AgAl(SO4)2 [C2/m] / DFT-HSE06 / calculated smallest direct band-gap energy E_g,dir: 5.85 eV / calculated E_g^SOC: 5.52 eV
MgFeNpO6 [P-31c] / r²SCAN+U / calculated smallest direct band-gap energy E_g,dir: 1.07 eV / calculated E_g^SOC: 0.88 eV
K3ScNp2Te6 [C2/m] / DFT-HSE06 / calculated smallest direct band-gap energy E_g,dir: 1.75 eV
Sc2CO [C2/c] / DFT-HSE06 / calculated smallest direct band-gap energy E_g,dir: 0.23 eV / calculated E_g^SOC: 0.23 eV / calculated direct gap E_g,dir with spin-orbit coupling included: 0.23 eV
AgZn2GaTe4 [I-42m] / r²SCAN+rVV10 / calculated smallest direct band-gap energy E_g,dir: 1.26 eV / calculated E_g^SOC: 1.03 eV
LiSr3TaO6 [R-3c] / DFT-HSE06 / calculated smallest direct band-gap energy E_g,dir: 5.43 eV / calculated E_g^SOC: 5.43 eV / crystallographic density D_x: 5.85 g/cm3 / decomposition energy (negative if stable): -16 meV per atom
zircon-type terbium arsenate / DFT-r2SCAN (remark: 4f levels left out) / calculated smallest direct band-gap energy E_g,dir: 4.84 eV
Li12Ge2S5 [R-3m] / DFT-HSE06 / calculated smallest direct band-gap energy E_g,dir: 1.73 eV / calculated E_g^SOC: 1.42 eV
Ca3Sb2 (calcium antimonide) [P-3m1] / DFT-HSE06 / calculated smallest direct band-gap energy E_g,dir: 1.94 eV / calculated E_g^SOC: 1.28 eV / calculated direct gap E_g,dir with spin-orbit coupling included: 1.90 eV
CaFe(SO4)2 [C2/m] / DFT-HSE06 / calculated smallest direct band-gap energy E_g,dir: 4.05 eV
Ba3Ga2(HPO3)6 [R-3] / DFT-HSE06 / calculated smallest direct band-gap energy E_g,dir: 7.21 eV / calculated E_g^SOC: 7.05 eV
CsRa2Co2F9 [R3m] / DFT-HSE06 / calculated smallest direct band-gap energy E_g,dir: 5.21 eV / calculated E_g^SOC: 5.16 eV
Cs3VO(CO3)(O2)2 [Cm] / DFT-HSE06 / calculated smallest direct band-gap energy E_g,dir: 4.21 eV / calculated E_g^SOC: 4.08 eV
Ca3Nd2PuN6 [C2/m] / DFT-HSE06 (remark: 4f levels left out) / calculated smallest direct band-gap energy E_g,dir: 1.57 eV
Cs2WI2Cl4 [I4/mmm] / DFT-HSE06 / calculated smallest direct band-gap energy E_g,dir: 1.39 eV
RbF (rubidium fluoride) [I4_1/amd] / DFT-HSE06 / calculated smallest direct band-gap energy E_g,dir: 7.72 eV [expt.: RbF (NaCl structure, Fm-3m): band gap = 10.3 eV]
B22P3SeS3 [P-3m1] / DFT-HSE06 / calculated smallest direct band-gap energy E_g,dir: 3.89 eV
Ca2MnTe3 [Cmcm] / DFT-HSE06 / calculated smallest direct band-gap energy E_g,dir: 2.40 eV / calculated E_g^SOC: 2.00 eV
GeO2 (germanium dioxide) [C2] / DFT-HSE06 / calculated smallest direct band-gap energy E_g,dir: 5.38 eV / calculated E_g^SOC: 5.38 eV [expt.: GeO2 (rutile, P42/mnm): optical gap = 5.35 eV (direct-allowed transition), band gap = 4.68 eV]
CsNaFeO3 [Cmcm] / DFT-HSE06 / calculated smallest direct band-gap energy E_g,dir: 1.58 eV
CuF3 (copper(III) fluoride) [P6_322] / DFT-r2SCAN / calculated smallest direct band-gap energy E_g,dir: 1.71 eV
Ga2AlTe3 [C2/m] / DFT-HSE06 / calculated smallest direct band-gap energy E_g,dir: 2.01 eV / calculated E_g^SOC: 1.87 eV / calculated direct gap E_g,dir with spin-orbit coupling included: 1.94 eV
CsCd(NO2)3 (cesium cadmium nitrite) [R3] / DFT-HSE06 / calculated smallest direct band-gap energy E_g,dir: 4.28 eV / calculated E_g^SOC: 4.25 eV
BaSr4Au2O8 [I4/mmm] / DFT-HSE06 / calculated smallest direct band-gap energy E_g,dir: 3.01 eV / calculated E_g^SOC: 2.96 eV